Simulation summary

| Compound | Space group | System | Method | Remark | Result | measured |
|---|---|---|---|---|---|---|
| NaCuF3 | P21/c | - | r2SCAN and HSE06 | - | static dielectric constant κ 6 | - |
| TiV5C6 | C2/m | - | r2SCAN meta-GGA | - | cell volume per atom 9 A^3/atom | - |
| BaSr2Pd | Cmcm | (001) surface, 20.7 Å film | r2SCAN meta-GGA | - | WF 2.5 eV | - |
| TbO(OH) | P21/m | holes | HSE06 hybrid DFT | - | peak thermoelectric power factor per relaxation time at 300 K 8.3 ×10¹⁰ W/(m K² s); peak thermoelectric power factor per relaxation time at 600 K 20 ×10¹⁰ W/(m K² s); peak thermoelectric power factor per relaxation time at 900 K 39 ×10¹⁰ W/(m K² s) | - |
| Ba2Ir5B4 | Fmmm | - | r2SCAN meta-GGA | - | bulk elastic modulus 180 GPa | - |
| ordered Ba0.5Ca0.5ZrO3 | P4/mmm | - | r2SCAN meta-GGA | - | nearest-neighbour bond length d(Zr–O) 2.03 Å; nearest-neighbour bond length d(Ca–O) 2.88 Å; nearest-neighbour bond length d(Ba–O) 2.94 Å | - |
| melt-quenched amorphous Hf–Ba–Al–Ta–O (18 at.% Hf, 6 at.% Ba, 5.7 at.% Al, 5.7 at.% Ta and 64.7 at.% O) | - | - | r2SCAN+rVV10 | a learned potential made the glass | ρ 7.553 g/cc; Young's modulus E 109.362 GPa; mean coordination of the cations 6.255; mean bond distance 2.214 Å; energy of formation ΔEf -3.484 eV per atom | - |
| Fm-3m Pt(100) on I-42d AgGaSe2(110) | - | - | r2SCAN+rVV10 | this method failed a lab check: work of separation | ideal work of separation 2.37 J m-2 | - |
| Li2PtBr5 | Cmcm | - | r2SCAN+rVV10 | - | cell volume per atom 26 A^3/atom | - |
| Ba4Sr3Ca2(010) slab | C2/m | 13.3 Å film | r2SCAN+SOC | doubtful: it includes the strain energy of another functional's geometry | surface formation energy 0.4 J m-2 | - |
| oxammite ((NH4)2C2O4·H2O) | - | - | r2SCAN+rVV10 | - | number of electrons in occupied 2p states per C atom 1.9; normalized first moment of the occupied C 2p projected density of states about the VBM -6.09 eV; number of electrons in occupied 1s states per H atom 0.4; normalized first moment of the occupied H 1s projected density of states about the VBM -7.17 eV; number of electrons in occupied 2p states per O atom 4.8; normalized first moment of the occupied O 2p projected density of states about the VBM -3.12 eV | - |
| InGa2As3 | I-4m2 | - | HISS | - | calculated direct gap Eg,dir 1.170 eV | - |
| Be3Zn3P4 | Pm | - | AFQMC on cohesion (against r2SCAN) | - | cohesive energy correction ΔE_coh from AFQMC -0.07 eV per atom | - |
| alpha-CaF2 | - | substitutional Mg impurity at the Ca site (Mg_Ca), in the growth that favours it most | r2SCAN with HSE06 band edges | further charges may be stable | formation energy in the 0 charge state with the Fermi level at the valence band maximum 0.86 eV; formation energy in the -1 charge state with the Fermi level at the valence band maximum 10.61 eV; formation energy in the -2 charge state with the Fermi level at the valence band maximum 19.31 eV | - |
| Ru4Al13 | C2/m | - | r2SCAN meta-GGA | - | elastic tensor component C11 276 GPa; elastic tensor component C12 107 GPa; elastic tensor component C13 59.8 GPa; elastic tensor component C22 281 GPa; elastic tensor component C23 89.2 GPa; elastic tensor component C33 265 GPa | - |
| ordered CdTe0.5Se0.5 | P-4m2 | missing Cd atom (v_Cd), in the growth that favours it most | r2SCAN+rVV10 with HSE06 band edges | further charges may be stable | formation energy in the -2 charge state with the Fermi level at the valence band maximum 3.05 eV | - |
| Ti2Nb2VB6 | Cmmm | - | r2SCAN meta-GGA | - | mean net atomic charge of Ti from Bader analysis 1.36 e; mean net atomic charge of Nb from Bader analysis 0.93 e; mean net atomic charge of V from Bader analysis 1.30 e; mean net atomic charge of B from Bader analysis -0.98 e | - |
| Sr8Zr2Ta19Fe19Co2Sb21S8 | Imm2 | gap: HSE06 | r2SCAN with the gap of HSE06, with independent particles | - | layer thickness d (OD = 3, λ = 193 nm) 43 nm; refractive index n of the film at 193 nm 2.03; optical constant k of the film at 193 nm 2.43 | - |
| Rb5NaO2Te | P4/mmm | - | DFT-LDA | doubtful | harmonic mean of the directional hole effective masses 2.051 m0 | - |
| YCrS3 | Pnma | - | r2SCAN meta-GGA | - | distance to the convex hull 19 meV/atom; cohesive energy (E_coh) 5.00 eV per atom; mass density 4.13 g/cc | - |
| SrAu2InGa | P4/nmm | - | r2SCAN meta-GGA | - | C_abs/V of a small sphere in water (400–700 nm) 26 μm²/μm³; C_abs/V of a small sphere in water (700–1350 nm) 3.8 μm²/μm³ | - |
| CdGa2Te3 | P1 | no spin | r2SCAN+rVV10 | - | cell volume per atom 33 A^3/atom | - |
| tetragonal Ga2AsP(112) [zincblende (110)] grown on tetragonal ZnGeP2(110), coincidence cell 3 | - | - | r2SCAN+rVV10 with dielectric-dependent hybrid r2SCAN band edges | not checked against measurements | valence band offset ΔEv (positive if lower in ZnGeP2) 0.18 eV; conduction band offset ΔEc (positive if lower in ZnGeP2) 0.15 eV | - |
| TiVMn2 | Fm-3m | - | r2SCAN meta-GGA | - | nearest-neighbour bond length d(Ti–Mn) 2.57 Å; nearest-neighbour bond length d(V–Mn) 2.57 Å | - |
| BaLaAuSe2S | Cmcm | - | r2SCAN+rVV10 | - | distance to the convex hull 16 meV/atom; cohesive energy (E_coh) 4.97 eV per atom; mass density 6.79 g/cc; heat of formation with spin-orbit effects included -1.844 eV per atom | - |
| Li4Zn(NH2)6 | C2221 | - | r2SCAN+SOC | - | spin-splitting energy ΔE (VB) 0.00 meV; spin splitting of the conduction band 0.00 meV | - |
| HfFe4Ga | F-43m | - | r2SCAN meta-GGA | - | site-resolved magnetic moment (Hf) -0.53 μ_B; site-resolved magnetic moment (Fe) 2.34 μ_B; site-resolved magnetic moment (Ga) -0.12 μ_B | - |
| Y2CuAu3Al4 | P-4m2 | - | r2SCAN meta-GGA | - | Y 4d PDOS at EF (states/eV/Y atom) 0.81; Cu 3d PDOS at EF (states/eV/Cu atom) 0.11; Au 5d PDOS at EF (states/eV/Au atom) 0.088; Al 3p PDOS at EF (states/eV/Al atom) 0.38 | - |
| YCuOSe | P4/nmm | interstitial H | HSE06 hybrid DFT | - | E(+/−) - E_VBM 1.13 eV; E_CBM - E(+/−) 1.30 eV | - |
| pyrite-type PdN2 | Pa-3 | - | r2SCAN meta-GGA | - | density of states at the Fermi level 0.038 per eV per atom | - |
| chalcopyrite CdGeAs2 | I-42d | - | rSCAN | doubtful: the gap is so narrow that the bands may be crossed or inverted | calculated bandgap 0.1 eV | band gap 0.53 eV |
| Ag2HgBr2I2 | P1 | - | GFN1-xTB (tight binding) | - | lowest optical phonon frequency at Γ (imaginary shown as negative) 37.67 1/cm | - |